1. Na4MgBr6 (No. 9): r2SCAN+rVV10 field gradient Vzz (Mg) -1.22 ×10²¹ V/m², field gradient's asymmetry (Mg) 0.55, quadrupole coupling size (Mg) 5.86 MHz, highest NQR line (Mg) 1.67 MHz
2. Cu12Ga3Al (No. 123): DFT-r2SCAN field gradient Vzz (Al) 0.01 ×10²¹ V/m²
3. Ti6CO2 (No. 58): DFT-r2SCAN field gradient Vzz (C) -0.45 ×10²¹ V/m², field gradient's asymmetry (C) 0.25, field gradient Vzz (O) 0.41 ×10²¹ V/m², field gradient's asymmetry (O) 0.65, quadrupole coupling size (O) 0.254 MHz, highest NQR line (O) 0.071 MHz
4. Mn4O7F (Cc): r2SCAN+U field gradient Vzz (F) 10.7 ×10²¹ V/m², field gradient's asymmetry (F) 0.78
5. Y2Ga3Al3 (R-3m): DFT-r2SCAN field gradient Vzz (Ga) 6.69 ×10²¹ V/m², field gradient's asymmetry (Ga) 0.28, quadrupole coupling size (Ga) 27.7 MHz, highest NQR line (Ga) 14.0 MHz, field gradient Vzz (Al) 0.94 ×10²¹ V/m², field gradient's asymmetry (Al) 0.51
6. Zr4Al2S (No. 12): DFT-r2SCAN field gradient Vzz (Al) -1.45 ×10²¹ V/m², field gradient's asymmetry (Al) 0.78, quadrupole coupling size (Al) 5.13 MHz, highest NQR line (Al) 1.41 MHz, field gradient Vzz (S) -1.36 ×10²¹ V/m², field gradient's asymmetry (S) 0.10
7. PdPt14As (No. 38): DFT-r2SCAN field gradient Vzz (As) 3.03 ×10²¹ V/m², field gradient's asymmetry (As) 0.48, quadrupole coupling size (As) 22.8 MHz, highest NQR line (As) 11.8 MHz
8. CuBSe2 (No. 33): DFT-r2SCAN field gradient Vzz (Cu) 1.62 ×10²¹ V/m², field gradient's asymmetry (Cu) 0.03, quadrupole coupling size (Cu) 8.60 MHz, highest NQR line (Cu) 4.30 MHz, field gradient Vzz (B) 0.181 ×10²¹ V/m², field gradient's asymmetry (B) 0.87
9. La3Fe2Si7 (No. 65): DFT-r2SCAN field gradient Vzz (Fe) 2.12 ×10²¹ V/m², field gradient's asymmetry (Fe) 0.49
10. Ca3Cu3Si (No. 12): DFT-r2SCAN field gradient Vzz (Si) 0.58 ×10²¹ V/m², field gradient's asymmetry (Si) 0.62
11. K2AgNbS4 (No. 70): r2SCAN+rVV10 field gradient Vzz (Nb) -2.30 ×10²¹ V/m², field gradient's asymmetry (Nb) 0.37, quadrupole coupling size (Nb) 17.8 MHz, highest NQR line (Nb) 2.94 MHz, field gradient Vzz (S) 5.02 ×10²¹ V/m², field gradient's asymmetry (S) 0.28
12. CuNiCr2O8 (C2/m): r2SCAN+U field gradient Vzz (Cu) 22.9 ×10²¹ V/m², field gradient's asymmetry (Cu) 0.10, quadrupole coupling size (Cu) 122 MHz, highest NQR line (Cu) 60.9 MHz, field gradient Vzz (Ni) 0.46 ×10²¹ V/m², field gradient's asymmetry (Ni) 0.78